Simulation summary

formula; symmetry; case; method; result
trigonal Zr₈Ga₄CN₃; #164; -; DFT (r2SCAN); "interband ε2 (3 eV) 13; interband ε2 (5 eV) 7.3"
cubic CaSnTe₂; #227; (210)-oriented surface; r²SCAN+rVV10; surface energy 0.48 J/m²